crystal & symmetry & case & functional & result \\
\hline
trigonal ordered Ga$_{0.5}$Al$_{0.5}$N & No. 156 & - & r2SCAN & density 4.75 g/cm³; energy above competing phases 8 meV/atom; cohesive energy 5.14 eV/atom \\
trigonal SrCaAg$_{2}$As$_{2}$ (strontium calcium silver arsenide) & No. 164 & (11$\bar{2}$0) face, 6.7 Å film & r2SCAN & surface electron affinity 3.88 eV \\